DFT results

At the Boltzmann equation in r²SCAN+rVV10 level, CrSeCl (Pmmn) (remark: without scattering by spins) shows a κ_L,max/κ_L,min (r2SCAN+vdW, 300 K) of 21.8, a smallest principal value of the lattice thermal conductivity tensor at room temperature from the Boltzmann transport equation with r²SCAN of 1.15 W/(m K) and an average lattice thermal conductivity at room temperature from the Boltzmann transport equation with r2SCAN of 13.05 W/(m K).